{"compound": "TaNbN", "space_group": "P4/nmm", "method": "DFT-PBE", "cell volume [Å³]": 79.45, "number of atoms in the cell": 6, "volume per atom [Å³]": 13.24}
{"compound": "Hf4PtPd", "space_group": "P4/mmm", "method": "PET-OMAD-S (machine-learned potential)", "unit cell volume (Z = 1) [Å³]": 113.2}
{"compound": "In5AlN6", "space_group": "Pmm2", "method": "DFT-r2SCAN", "unit cell volume (Z = 1) [Å³]": 175.4, "volume per atom [Å³]": 14.62}
{"compound": "MgMnC2O6", "space_group": "R-3", "method": "DFT-r2SCAN", "conventional cell volume (hexagonal axes) [Å³]": 292.2, "number of formula units Z": 3, "volume per atom [Å³]": 9.740}
{"compound": "LaAg4Al2", "space_group": "I4/mmm", "method": "DFT-PBEsol", "conventional cell volume (Z = 2) [Å³]": 262.5, "volume per atom [Å³]": 18.75}
{"compound": "Al7As4Sb3", "space_group": "R3", "method": "MACE-MPA-0 (machine-learned potential)", "cell volume V (hexagonal axes, Z = 3) [Å³]": 1084, "volume per atom [Å³]": 25.82}
{"compound": "LiHo2Ni2B6", "space_group": "Cmmm", "method": "DFT-r2SCAN", "unit cell volume (Z = 2) [Å³]": 233.9, "volume per atom [Å³]": 10.63}
{"compound": "Cu12Sb4S13", "space_group": "I-43m", "method": "r2SCAN+D4", "unit cell volume [Å³]": 1076, "number of formula units Z": 2, "volume per atom [Å³]": 18.56}
{"compound": "La2AgAuO6", "space_group": "Pm", "method": "MACE-MPA-0 (machine-learned potential)", "conventional cell volume (Z = 1) [Å³]": 154.3}
{"compound": "SrNi2Ge2", "space_group": "I4/mmm", "method": "r2SCAN+rVV10", "unit cell volume [Å³]": 175.4, "number of atoms in the cell": 10}
{"compound": "PrBe13", "space_group": "Fm-3c", "method": "DFT-r2SCAN", "cell volume V (112 atoms) [Å³]": 1107, "volume per atom [Å³]": 9.880}
{"compound": "NaLiMn3O6", "space_group": "C2", "method": "CHGNet 0.3.0 (machine-learned potential)", "unit cell volume [Å³]": 248.2, "number of formula units Z": 2}
{"compound": "TiNiAl4", "space_group": "P2/c", "method": "MEAM (force field)", "remark": "doubtful: it relaxed to a cell whose proportions differ from the given one's by over 8%", "volume of the unit cell (Z = 2) [Å³]": 180.0, "volume per atom [Å³]": 15.00}
{"compound": "fluorite-type SiO2", "space_group": "Fm-3m", "method": "PBE+D3(BJ)", "conventional cell volume (12 atoms) [Å³]": 94.73, "volume per atom [Å³]": 7.894}
{"compound": "ZnTiIr2", "space_group": "Fm-3m", "method": "DFT (LDA)", "conventional cell volume [Å³]": 216.5, "number of atoms in the cell": 16}
{"compound": "Ir7Co", "space_group": "I4/mmm", "method": "DFT-PBEsol", "unit-cell volume [Å³]": 219.3, "number of atoms in the cell": 16}
{"compound": "CsSrAsS4", "space_group": "P2_1/m", "method": "r2SCAN+rVV10", "cell volume [Å³]": 409.1, "number of formula units Z": 2}
{"compound": "CuAu-ordered InCuTe2", "space_group": "P-4m2", "method": "DFT-r2SCAN", "cell volume (Z = 1) [Å³]": 121.4}
{"compound": "Sr2HfRuO6", "space_group": "C2/m", "method": "vdW-DF-C09", "volume of the unit cell [Å³]": 255.7, "number of formula units Z": 2}
{"compound": "TiFe2Co5", "space_group": "I4/mmm", "method": "DFT-PBEsol", "cell volume V [Å³]": 178.5, "number of atoms in the cell": 16, "volume per atom [Å³]": 11.15}
{"compound": "indium(III) chloride", "space_group": "C2/m", "method": "PET-OMat (a learned potential that was trained on PBE), at its own relaxed structure and not DFT's", "volume of the unit cell (Z = 4) [Å³]": 500.8}
{"compound": "copper sulfate", "space_group": "Cmcm", "method": "MACE-MPA-0 (machine-learned potential)", "unit cell volume [Å³]": 285.5, "number of formula units Z": 4}
{"compound": "CuSc(CN2)2", "space_group": "R-3m", "method": "r2SCAN+D4", "cell volume V (hexagonal axes, Z = 3) [Å³]": 307.7}
{"compound": "Ba2TiSnO6", "space_group": "P4mm", "method": "DFT-PBE", "volume of the unit cell [Å³]": 140.9, "number of formula units Z": 1}